DFT results

TaMo2 in Cmcm, orthorhombic (in the WMo2 lattice) was studied in HSE06 hybrid DFT, where its DOS within ~0.2 eV of EF equals 0.412 states/eV per atom.